DFT results

* D022 VNi3, at 600 K: DFT-r2SCAN frequency below which heat is carried (50%) 152 cm-1, frequency below which heat is carried (90%) 227 cm-1
* hexagonal scandium indium oxide (ScInO3) (space group No. 194): DFT-r2SCAN highest phonon frequency 734 cm-1, highest longitudinal phonon frequency at gamma 734 cm-1, mean phonon frequency 344 cm-1, Debye temperature of the mean phonon frequency 660 K, widest phonon gap 0 cm-1, zero point energy 64.0 meV/atom
* tetragonal zinc scandium selenide (ZnSc5Se4) (space group No. 87): DFT-r2SCAN field gradient Vzz (Zn) -0.27 ×10²¹ V/m², field gradient's asymmetry (Zn) 0.00, quadrupole coupling size (Zn) 0.796 MHz, highest NQR line (Zn) 0.239 MHz, field gradient Vzz (Se) 1.99 ×10²¹ V/m², field gradient's asymmetry (Se) 0.90
* orthorhombic Mg-Pd-Pt compound Mg8Pd2Pt (space group No. 71): DFT-r2SCAN resistivity times mean free path along worst axis 27.2 ×10⁻¹⁶ Ω m²